DFT results

When the Re(0001)/Hf-terminated orthorhombic perovskite-type SrHfO3(101) interface is calculated with r²SCAN+rVV10 (remark: this method failed a lab check: a work of adhesion's change between two substrates), the interface separation energy is 1.58 J m-2, the adhesion work (no more than twice the surface energy of the metal) is 1.58 J m-2 and the Young–Dupré contact angle is 121 °.

When an interstitial carbon atom (C_i) in glassy Hf33.33O66.67 is calculated with HSE06 (remark: this method missed its lab check; a learned potential made the glass), the std. dev. over sites, vertical level vs. VBM, -1 → 0 is 0.26 eV, the std. dev. over sites, vertical level vs. VBM, -1 → -2 is 0.44 eV, the std. dev. over sites, vertical level vs. VBM, -2 → -1 is 0.49 eV, the std. dev. over sites, vertical level vs. VBM, -3 → -2 is 0.44 eV, the std. dev. over sites, vertical level vs. VBM, -3 → -4 is 0.56 eV and the std. dev. over sites, vertical level vs. VBM, -4 → -3 is 0.44 eV.